First-principles data

[r²SCAN] Sr2Pt3AuSi4 (P-4m2): bulk modulus B = 122 GPa
[r²SCAN] walstromite (BaCa2Si3O9): bulk modulus B = 86 GPa